{"compound": "Cs2KSb", "space_group": "P63/mmc", "method": "r2SCAN+rVV10", "cell volume V [Å³]": 394.2, "number of atoms in the cell": 8, "volume per atom [Å³]": 49.27}
{"compound": "LiCaP", "space_group": "P4/nmm", "method": "PET-MAD-S 1.6 (machine-learned potential)", "cell volume V (Z = 2) [Å³]": 115.3, "volume per atom [Å³]": 19.22}
{"compound": "L12 Pt3Ag", "method": "vdW-DF3-opt2", "cell volume V (Z = 1) [Å³]": 62.57}
{"compound": "cubic Mg2Sn", "method": "HSEsol", "cell volume V [Å³]": 303.5, "number of formula units Z": 4, "volume per atom [Å³]": 25.29}